The (11-20) surface of Zr4AlC2Sb (space group P-6m2) (5.0 Å film) was studied in HSE06 (remark: doubtful: it includes the strain energy of another functional's geometry), where its surface energy γ equals 2.0 J m⁻².
Within r2SCAN, a (0 0 1)-oriented germanium dioxide surface (space group Pmn21) is found to have a surface energy γ of 1.1 J m⁻².
a (3 1 -3)-oriented PtIn surface (space group C2/m) was studied in r2SCAN, where its surface energy γ equals 1.1 J m⁻².
Within r²SCAN+rVV10, a (0 1 1)-oriented CuCrAs2S6 surface (space group C2) (remark: perhaps lowered by a distortion) is found to have a surface energy γ of 0.3 J m⁻².
Within r2SCAN, the (11-20) surface of CeBi3Ir4O14 (space group R-3m) is found to have a surface energy γ of 1.3 J m⁻².
Within r2SCAN, a (0 0 1)-oriented BaLaLuRuSiO3 surface (space group P4/nmm) is found to have a surface energy γ of 0.7 J m⁻².
The (0001) surface of NiTi3S6 (space group R-3) (ending in half a plane of Ni over 3 S) was studied in r2SCAN, where its surface energy γ equals 0.4 J m⁻².
Within r2SCAN, a (2 0 -1)-oriented VW2Mo2 surface (space group C2/m) is found to have a surface energy γ of 3.5 J m⁻².
Within PET-OMAD-S (machine-learned potential), a (1 0 0)-oriented CaY2As2 surface (space group P4/mbm) (7.8 Å slab) is found to have a surface energy γ of 1.2 J m⁻².
The (001) surface of LuVO3 (space group Pnma) (10.3 Å film) was studied in WC (remark: doubtful: it includes the strain energy of another functional's geometry), where its surface energy γ equals 1.6 J m⁻².
The (110) surface of CaSnTe2 (space group P4/nmm) was studied in r²SCAN+rVV10, where its surface energy γ equals 0.4 J m⁻².
The (310) surface of Pd6Si (space group Cmcm) was studied in r2SCAN, where its surface energy γ equals 1.5 J m⁻².
Within r2SCAN, a (1 1 -1)-oriented InB3O6 surface (space group C2) is found to have a surface energy γ of 0.8 J m⁻².
Within PBEsol, a (0 1 0)-oriented MnSnSb2O8 surface (space group Cmmm) (10.2 Å slab) (remark: not the ground state) is found to have a surface energy γ of 0.6 J m⁻².
Within r2SCAN, a (1 1 2)-oriented SrAuGa surface (space group Imm2) is found to have a surface energy γ of 0.8 J m⁻².
a (1 1 0)-oriented SrSiAs2 surface (space group I-42d) was studied in r²SCAN+rVV10, where its surface energy γ equals 0.7 J m⁻².
a (0 1 0)-oriented Na2AuCoO4 surface (space group Amm2) (5.4 Å slab) was studied in MACE-MPA-0 (machine-learned potential) (remark: not the ground state), where its surface energy γ equals 0.4 J m⁻².
Within r2SCAN, a (0 0 1)-oriented CsRuIr2As3 surface (space group F222) is found to have a surface energy γ of 0.2 J m⁻².
Within r2SCAN, a (0 1 1)-oriented Ba3AgCdS3F3 surface (space group C222) is found to have a surface energy γ of 0.6 J m⁻².
Within r2SCAN, a (0 1 0)-oriented Zr2CoGe2 surface (space group C2/m) (7.9 Å slab) is found to have a surface energy γ of 2.2 J m⁻².
Within PBEsol, a (2 1 0)-oriented CeMgSn surface (space group Pnma) is found to have a surface energy γ of 0.9 J m⁻².
Within r2SCAN, a (0 3 1)-oriented B6AsP5 surface (space group C222) is found to have a surface energy γ of 2.0 J m⁻².
The (11-20) surface of Cs2LiIrBr6 (space group P-3m1) (7.4 Å film) was studied in r2SCAN, where its surface energy γ equals 0.2 J m⁻².
a (1 0 3)-oriented LaTiN2 surface (space group P4/nmm) was studied in PBEsol (remark: perhaps lowered by a distortion), where its surface energy γ equals 1.3 J m⁻².
Within r2SCAN, a (1 1 0)-oriented ReSiB surface (space group I4mm) is found to have a surface energy γ of 2.6 J m⁻².
Within r²SCAN+rVV10, the (01-13) surface of In2SbAs (space group P3m1) is found to have a surface energy γ of 0.6 J m⁻².
Within r2SCAN, a (11-20)-oriented BaPd5 surface (space group P6/mmm) is found to have a surface energy γ of 1.3 J m⁻².
Within r2SCAN, a (1 1 2)-oriented La2Ni2Zn surface (space group Immm) (spin polarisation off) is found to have a surface energy γ of 0.9 J m⁻².
Within r2SCAN, a (1 1 0)-oriented RuBe3 surface (space group I4/mmm) is found to have a surface energy γ of 2.5 J m⁻².
Within r²SCAN+rVV10, the (20-1) surface of KSbP2S6 (space group P21) is found to have a surface energy γ of 0.3 J m⁻².
Within PET-OMat-S (machine-learned potential), a (11-20)-oriented TiCoAl2 surface (space group R-3m) (4.1 Å slab) is found to have a surface energy γ of 1.6 J m⁻².
a (1 0 2)-oriented YMnSi surface (space group P4/nmm) (outermost layer Si, subsurface Y and Mn) was studied in r2SCAN, where its surface energy γ equals 1.7 J m⁻².